Computed values

[DFT-HSE06] ScIn2BN4 (R3m): conventional cell volume (hexagonal axes, Z = 3) = 310.0 Å³
[r2SCAN+D4] LiB₂₆N₂₆ (R3̄): unit cell volume (hexagonal axes, Z = 3) = 1396 Å³, volume per atom = 8.780 Å³